Computed values

V2H2O (space group C2/m) | r2SCAN | E_form: -1.00 eV per atom
LiRu (space group Pm-3m, #221) | r2SCAN | E_form: 0.57 eV per atom
Al2NP (space group R-3m, #166) | PBE | E_form: -0.43 eV per atom
Li2SnSiSe4 (space group I-42m, #121) | r2SCAN+rVV10 | E_form: -0.84 eV per atom
ScMnP (space group P63mc) | r2SCAN | E_form: -0.81 eV per atom
CsKNa8Ba2 (space group P3m1) | PET-MAD-S 1.6 (machine-learned potential) | E_form: 0.01 eV per atom
Ag2AlInTe4 (space group I-4, #82) | optB88-vdW | E_form: -0.31 eV per atom
MgPtGe (space group Pnma, #62) | r2SCAN | E_form: -0.62 eV per atom